DFT results

Formula; Symmetry; Theory; Vibrational free energy at 50 K [meV per atom]; Vibrational free energy at 100 K [meV per atom]; Vibrational free energy at 200 K [meV per atom]; Vibrational free energy at 298 K [meV per atom]; Vibrational free energy at 600 K [meV per atom]; Vibrational free energy at 1000 K [meV per atom]
rhombohedral CaFeTiP₃O₁₂; R3c; r2SCAN+U; 90; 89; 81; 67; -7; -156
tetragonal ScAgBa₂O₄; P4/mmm; DFT-r2SCAN; 46; 42; 26; 1; -117; -331
cubic SnMn₃C; Pm-3m; DFT-r2SCAN; 44; 42; 27; 3; -112; -322
InSb-IV; Cmcm; r2SCAN+rVV10; 14; 5; -29; -75; -261; -567